## ZB AsGa
r2SCAN + SOC results
remark: The undoped crystal's own electrons and holes change the coefficient by 10 μV/K or more up to 10¹⁸ per cm³ at 900 K, and the second set's often at heavier doping and lower temperature too. Those values hang on the gap, and on giving electrons and holes the same relaxation time. r2SCAN usually makes a gap too narrow. HSE06 gives these bands a gap of 1.26 eV
intrinsic S at 600 K: -524 μV K⁻¹
intrinsic S at 900 K: -353 μV K⁻¹

## BaCu$_{2}$Rh [R3m]
PET-MAD-S 1.6 (machine-learned potential) results
G$_{VRH}$: 25.06 GPa
polycrystalline Young's modulus (Hill): 66.65 GPa
c$_{11}$: 141.2 GPa
c$_{12}$: 59.48 GPa
c$_{13}$: 28.92 GPa
c$_{33}$: 93.48 GPa

## monolayer ZrS3 on NbS2
r2SCAN+rVV10 results
work of separation without relaxation: 0.282 J m-2
interface distance d: 3.28 Å
contact work function: 6.27 eV
vacuum-level shift ΔE$_{vac}$ upon sheet adsorption: -0.230 eV

## Ag$_{3}$AlSn [P2$_{1}$/m]
DFT-r2SCAN results
ε′(633 nm): -18
imaginary dielectric function ε$_{2}$(633 nm): 21

## KLa$_{2}$O$_{6}$Ru [P2$_{1}$/c]
DFT-r2SCAN results
per-atom electron population of the occupied Ru(4d) states: 5.5
DOS-weighted average of E − E$_{VBM}$ over occupied Ru 4d states: -3.92 eV
per-atom electron population of the occupied O(2p) states: 4.8
DOS-weighted average of E − E$_{VBM}$ over occupied O 2p states: -2.29 eV

## Nb12Sn3Te [Pmmm]
DFT-r2SCAN results
ε′(633 nm): 2.9
imaginary dielectric function ε$_{2}$(633 nm): 28

## CaCuLaPt [F$\bar{4}$3m]
DFT-r2SCAN results
ε$_{2}$ at 0.5 eV excluding the intraband (Drude) term: 80
ε$_{2}$ at 0.75 eV excluding the intraband (Drude) term: 34
ε$_{2}$ at 1 eV excluding the intraband (Drude) term: 15
ε$_{2}$ at 1.25 eV excluding the intraband (Drude) term: 8.0
ε$_{2}$ at 1.5 eV excluding the intraband (Drude) term: 6.0
ε$_{2}$ at 2 eV excluding the intraband (Drude) term: 14

## BaF$_{6}$Os [R$\bar{3}$]
DFT-r2SCAN results
largest on-site spin moment: 1.214 μ_B

## YZr5O12 [P1]
DFT-r2SCAN results
r.m.s. amplitude of vibration of oxygen parallel to the a axis at 298 K: 0.081 Å
rms displacement of O along the b axis at 298 K: 0.077 Å
298 K rms displacement ⟨u_c²⟩^(1/2) of oxygen atoms: 0.079 Å

## Ba2ZrTe2S2 [I4/mmm], at 600 K
r2SCAN+rVV10 results
lattice thermal conductivity along the a axis within a single 100 nm grain: 1.6 W m⁻¹ K⁻¹
grain-interior phonon thermal conductivity parallel to b at 100 nm grain size: 1.6 W m⁻¹ K⁻¹
grain-interior phonon thermal conductivity parallel to c at 100 nm grain size: 0.54 W m⁻¹ K⁻¹

## Mg$_{2}$O$_{10}$TiZr$_{3}$ [Cm]
DFT-HSE06 results
volume per atom: 13 Å³ per atom

## Sc2GaSn3 [I41/amd], (001) surface, 15.1 Å film
TM results
density of states N(E) averaged over approximately E$_{F}$ ± 0.2 eV: 0.524 states/eV per atom